Calculated properties

When the (01-12) facet of CaN3Ti2 (space group P-3m1) (slab: large) is calculated with r2SCAN, the r²SCAN adsorption energy of F is -2.185 eV. We ran r2SCAN on the (010) facet of Dy2Ni2Zn (space group Cmmm) and found that its r²SCAN adsorption energy of F is -2.714 eV.